DFT results

compound; symmetry; theory; 4d orbital population per Rh atom (occupied states); centre of gravity of the occupied Rh 4d states with respect to the Fermi energy [eV]; 3d orbital population per Cu atom (occupied states); centre of gravity of the occupied Cu 3d states with respect to the Fermi energy [eV]
Ca8Rh2Cu; Cm; r²SCAN; 9.1; -1.81; 9.9; -2.77